DFT results

| crystal | symmetry | method | result |
|---|---|---|---|
| NiMnTiHf | P4mm, no. 99 | r²SCAN+rVV10 | volume of the conventional unit cell (4 atoms) 57.00 Å³ |
| ordered HgBr0.25Cl1.25I0.5 | Fmm2, no. 42 | r²SCAN+D3(BJ) | volume of the conventional unit cell 1490 Å³; number of atoms in the cell 48 |
| PdPtTe2 | P21/m | PBEsol | volume of the conventional unit cell 177.9 Å³; number of atoms in the cell 8; volume per atom 22.24 Å³ |
| Ag3Rb3As2 | R-3m, no. 166 | PBEsol | volume of the conventional unit cell (hexagonal axes, 24 atoms) 697.1 Å³; volume per atom 29.05 Å³ |
| W3VCN3 | P3m1, no. 156 | PBEsol | volume of the conventional unit cell 77.97 Å³; number of formula units Z 1 |
| CdPdInBa | R3m, no. 160 | MACE-MPA-0 (machine-learned potential) | volume of the conventional unit cell (hexagonal axes, Z = 3) 355.2 Å³ |
| NbLiSiO5 | C2/c, no. 15 | r2SCAN | volume of the conventional unit cell (32 atoms) 383.4 Å³ |
| Nb8La3O24 | C2/m, no. 12 | r2SCAN | volume of the conventional unit cell (70 atoms) 981.4 Å³ |
| Al2GaInSb4 | Cm, no. 8 | PBEsol | volume of the conventional unit cell 485.7 Å³; number of formula units Z 2 |
| AgCNS | Cm | HSE03 | volume of the conventional unit cell 189.3 Å³; number of formula units Z 2; volume per atom 23.66 Å³ |
| As2SSe2 | R-3m, no. 166 | r²SCAN+D3(BJ) | volume of the conventional unit cell (hexagonal axes) 329.4 Å³; number of formula units Z 3; volume per atom 21.96 Å³ |
| ZnCdLi2P2 | R3m, no. 160 | WC | volume of the conventional unit cell (hexagonal axes) 308.4 Å³; number of formula units Z 3 |
| AlTeAt | P-1, no. 2 | PET-MAD-S 1.6+D3(BJ) (machine-learned potential) | volume of the conventional unit cell 217.2 Å³; number of formula units Z 2 |
| TaWGe2Si2 | Amm2, no. 38 | r2SCAN | volume of the conventional unit cell 176.8 Å³; number of formula units Z 2 |
| Ti3MoRu2 | P4/mmm | HSE06 | volume of the conventional unit cell 88.07 Å³; number of atoms in the cell 6; volume per atom 14.68 Å³ |
| Ta3WSe8 | Cm | r²SCAN+rVV10 | volume of the conventional unit cell (Z = 2) 523.0 Å³ |
| Cu2O3 | R-3c, no. 167 | HSE06 | volume of the conventional unit cell (hexagonal axes, 30 atoms) 279.6 Å³ |
| InLuY2Mg2 | P-3m1, no. 164 | r²SCAN+SOC | volume of the conventional unit cell (Z = 1) 157.7 Å³ |
| scheelite-type HfGeO4 | - | BLYP | volume of the conventional unit cell 262.8 Å³; number of formula units Z 4; volume per atom 10.95 Å³ |
| Fe5Sb4 | Imm2, no. 44 | r2SCAN | volume of the conventional unit cell 312.8 Å³; number of atoms in the cell 18 |
| Pd4SnSb12 | Im-3 | r²SCAN+rVV10 | volume of the conventional unit cell 854.8 Å³; number of formula units Z 2 |
| Sn3SiO8 | R-3 | MACE-MPA-0 (machine-learned potential) | volume of the conventional unit cell (hexagonal axes) 373.1 Å³; number of formula units Z 3 |
| ordered Mg0.0625Zn1.9375OS | C2, no. 5 | r²SCANh | volume of the conventional unit cell 1947 Å³; number of atoms in the cell 128 |
| AuLaO | P4/nmm, no. 129 | r2SCAN | volume of the conventional unit cell 123.7 Å³; number of atoms in the cell 6 |
| Pt5Ir | P4/mmm, no. 123 | PBEsol | volume of the conventional unit cell (Z = 1) 89.23 Å³; volume per atom 14.87 Å³ |
| LuMoRu2 | Fm-3m | r²SCAN+rVV10 | volume of the conventional unit cell (Z = 4) 256.0 Å³; volume per atom 16.00 Å³ |
| CdLiPTe4 | I-4, no. 82 | r2SCAN | volume of the conventional unit cell (14 atoms) 479.4 Å³; volume per atom 34.24 Å³ |
| Zr8Se3S | Imm2, no. 44 | PBEsol | volume of the conventional unit cell 499.1 Å³; number of formula units Z 2 |
| K2S11 | C2, no. 5 | r²SCAN+rVV10 | volume of the conventional unit cell 688.7 Å³; number of formula units Z 2 |
| ZrSi2 | Cmcm | r2SCAN | volume of the conventional unit cell 201.0 Å³; number of atoms in the cell 12 |
| Zn4FeMn | Immm, no. 71 | MACE-MPA-0 (machine-learned potential) | volume of the conventional unit cell 166.1 Å³; number of atoms in the cell 12; volume per atom 13.84 Å³ |
| SnGeSiN4 | P2_1/m, no. 11 | SevenNet-l3i5 (machine-learned potential) | volume of the conventional unit cell 188.0 Å³; number of formula units Z 2 |